Q: What does r2SCAN give for Ba$_{4}$AlGe$_{3}$ [Pmm2, #25]?
A: The total magnetic moment per atom is 0.09 μ_B/atom.